Sr2Ti2Bi2OF2 (Fmmm, No. 69), Sb on the Bi site (SbBi), substituted fraction x = 1/8 by PBEsol+DMFT → maximum long-time d-shell magnetic moment in the paramagnetic phase 0.310 Bohr magnetons, maximum equal-time d-shell moment 1.526 Bohr magnetons